With r2SCAN meta-GGA, we obtain for Ba2YInO5 [Cmc21] (at 600 K) a κL ∥ a (within one 100 nm grain) of 1.9 W m-1 K-1, a lattice thermal conductivity κL of an individual 100 nm crystallite along the b axis of 1.1 W m-1 K-1 and a single-grain lattice thermal conductivity κl (c axis, 100 nm grain) of 0.90 W m-1 K-1.

Calculations on BaSrGa4O8 [Imm2] (at 300 K) with r2SCAN meta-GGA yield a κL ∥ a (within one 100 nm grain) of 1.8 W m-1 K-1, a lattice thermal conductivity κL of an individual 100 nm crystallite along the b axis of 1.8 W m-1 K-1 and a single-grain lattice thermal conductivity κl (c axis, 100 nm grain) of 1.7 W m-1 K-1.